{"formula": "Ba2GeTe4", "sg": "P21/m, #11", "xc": "r2SCAN+rVV10", "volume of the conventional unit cell [Å³]": 530.3, "number of atoms in the cell": 14}
{"formula": "Ti3Fe2Rh3Sn3", "sg": "Imm2", "xc": "r2SCAN", "cell volume V (Z = 2) [Å³]": 356.4, "volume per atom [Å³]": 16.20}
{"formula": "Al2GaP2As", "sg": "P3m1, #156", "xc": "GFN1-xTB (tight binding)", "cell volume V (6 atoms) [Å³]": 131.3}
{"formula": "ZrMgSb2", "sg": "P-3m1, #164", "xc": "r2SCAN", "cell volume [Å³]": 102.5, "number of formula units Z": 1}